DFT results

* Al₀.₅₆Lu₀.₃₃Ti₀.₁₁O₁.₅₅₅ glass: r2SCAN+rVV10 (remark: a learned potential made the glass) harmonic heat capacity (100 K) 0.160 J/(g K), harmonic heat capacity (150 K) 0.252 J/(g K), harmonic heat capacity (200 K) 0.329 J/(g K), harmonic heat capacity (250 K) 0.390 J/(g K), harmonic heat capacity (300 K) 0.436 J/(g K), harmonic heat capacity (400 K) 0.498 J/(g K)
* La₂Co₂Ga in Immm: r²SCAN bulk modulus 57 GPa
* Co₃Fe₂RuO₈ in Cm: PBE+U largest spin moment on one atom 4.170 μB
* ordered CdIn₀.₅Al₁.₅O₄ in R-3m, lattice fixed to that of Zn₂InAl₃O₈: evGW0@r2SCAN computed band gap 4.59 eV